First-principles data

According to r2SCAN+rVV10, La₄N₂Te₃ (space group C2/m) (at 600 K) has a median free path (heat carriers) of 5.1 nm, a median speed (heat carriers) of 1.7 km/s and a median lifetime (heat carriers) of 3.8 ps.